r²SCAN+rVV10 run on hafnium titanium selenide HfTi2Se6 (P-31m) finished: energy above the convex hull = 13 meV per atom, crystal binding energy relative to isolated atoms = 5.01 eV per atom, DOS at E_F = 0.05 per eV per atom, band value of the electronic specific heat coefficient = 1.08 mJ/(mol K²), ρ_calc = 5.96 g/cm3, formation energy E_f calculated with spin–orbit coupling (SOC) = -1.372 eV per atom
r²SCAN run on Nb2Co2Pd (P4/mbm) finished: energy above the convex hull = 51 meV per atom, crystal binding energy relative to isolated atoms = 5.44 eV per atom, DOS at E_F = 0.56 per eV per atom, band value of the electronic specific heat coefficient = 6.55 mJ/(mol K²), ρ_calc = 9.56 g/cm3
r²SCAN run on lanthanum cobalt iridium phosphide La2CoIr3P4 (P-4m2) finished: energy above the convex hull = 29 meV per atom, crystal binding energy relative to isolated atoms = 5.84 eV per atom, DOS at E_F = 0.43 per eV per atom, band value of the electronic specific heat coefficient = 10.1 mJ/(mol K²), ρ_calc = 10.24 g/cm3, formation energy E_f calculated with spin–orbit coupling (SOC) = -1.081 eV per atom
r²SCAN+rVV10 run on Na2TlNpBr8 (P2/m) finished: energy above the convex hull = 54 meV per atom, crystal binding energy relative to isolated atoms = 3.19 eV per atom, DOS at E_F = 0.08 per eV per atom, band value of the electronic specific heat coefficient = 2.2 mJ/(mol K²), ρ_calc = 4.75 g/cm3, formation energy E_f calculated with spin–orbit coupling (SOC) = -1.397 eV per atom
r²SCAN run on cesium copper indium fluoride Cs2Cu3InF12 (C2/m) finished: energy above the convex hull = 0.0 meV per atom, crystal binding energy relative to isolated atoms = 3.80 eV per atom, DOS at E_F = 0.08 per eV per atom, band value of the electronic specific heat coefficient = 3.6 mJ/(mol K²), ρ_calc = 4.67 g/cm3
r²SCAN run on calcium nickel germanide CaNiGe (C2/m) finished: energy above the convex hull = 21 meV per atom, crystal binding energy relative to isolated atoms = 4.10 eV per atom, DOS at E_F = 0.48 per eV per atom, band value of the electronic specific heat coefficient = 3.42 mJ/(mol K²), ρ_calc = 4.77 g/cm3
r²SCAN run on Co-Ni-Pd compound Co2Ni3Pd (R-3m) finished: energy above the convex hull = 63 meV per atom, crystal binding energy relative to isolated atoms = 4.54 eV per atom, DOS at E_F = 0.95 per eV per atom, band value of the electronic specific heat coefficient = 13.50 mJ/(mol K²), ρ_calc = 9.68 g/cm3
r²SCAN+rVV10 run on Ca2La4Sb3N2 (I4/mmm) finished: energy above the convex hull = 93 meV per atom, crystal binding energy relative to isolated atoms = 4.96 eV per atom, DOS at E_F = 0.28 per eV per atom, band value of the electronic specific heat coefficient = 7.2 mJ/(mol K²), ρ_calc = 5.48 g/cm3, formation energy E_f calculated with spin–orbit coupling (SOC) = -1.391 eV per atom
r²SCAN run on palladium ruthenium oxide PdRu2O6 (P321) finished: energy above the convex hull = 38 meV per atom, crystal binding energy relative to isolated atoms = 4.67 eV per atom, DOS at E_F = 0.33 per eV per atom, band value of the electronic specific heat coefficient = 7.11 mJ/(mol K²), ρ_calc = 7.19 g/cm3
r²SCAN run on Sr2In3Ge2 (C2/m) finished: energy above the convex hull = 88 meV per atom, crystal binding energy relative to isolated atoms = 3.10 eV per atom, DOS at E_F = 0.43 per eV per atom, band value of the electronic specific heat coefficient = 7.00 mJ/(mol K²), ρ_calc = 5.85 g/cm3
r²SCAN run on Sc6SbP2Se3 (C2/m) finished: energy above the convex hull = 39 meV per atom, crystal binding energy relative to isolated atoms = 5.12 eV per atom, DOS at E_F = 0.37 per eV per atom, band value of the electronic specific heat coefficient = 10.4 mJ/(mol K²), ρ_calc = 4.60 g/cm3, formation energy E_f calculated with spin–orbit coupling (SOC) = -1.699 eV per atom
r²SCAN run on ZrTa2Ir9 (P4/mmm) finished: energy above the convex hull = 0.0 meV per atom, crystal binding energy relative to isolated atoms = 7.92 eV per atom, DOS at E_F = 0.40 per eV per atom, band value of the electronic specific heat coefficient = 11.4 mJ/(mol K²), ρ_calc = 20.1 g/cm3, formation energy E_f calculated with spin–orbit coupling (SOC) = -0.772 eV per atom